At the optB88-vdW level, C2HgN2 in I-42d (shear strain of +3% between the [110] and [001] directions) shows an electron effective mass m* of 1.37 m₀.

According to MS1, N2SI2 in P21/c has an electron effective mass m* of 2.12 m₀.